Crystal; Symmetry; Functional; Remark; Result
SnInAgSe4; I-4; r2SCAN; signs depend on the cell's orientation; "NLO coefficient d14 65.0 pm/V; NLO coefficient d31 -35.1 pm/V"
Ga2AgS3I; Cm; PBEsol; -; lowest zone-centre optic mode frequency (negative when imaginary) 26.29 cm⁻¹
Ga3Cu5Sc2; R-3m; r2SCAN; -; "density ρ 6.96 g/cm3; energy above the convex hull of competing phases 36 meV atom⁻¹; cohesion energy 3.95 eV atom⁻¹; total DOS at the Fermi energy 0.44 per eV per atom"
ScGaO3; P63/mmc; r2SCAN; -; B0 204 GPa